Calculated properties

[TPSS] HgZn2SSe2 (P3m1), Ga substituting for Hg, 1 in 4 (remark: doubtful: it includes the strain energy of another functional's geometry): substitution energy = -0.42 eV
[HSE06] hexagonal YGaO3 (P63cm), Fe substituting for Ga, 1 in 6: substitution energy = 0.52 eV
[r2SCAN+rVV10] SrSeO3 (Pnma), zirconium-for-selenium substitution, 1 in 8: substitution energy = -5.27 eV
[PET-MAD-S 1.6 (machine-learned potential)] Ta3W4Mo intermetallic (P4/mmm), bismuth-for-tantalum substitution (site 2 of 2), 1 in 12: substitution energy = 2.74 eV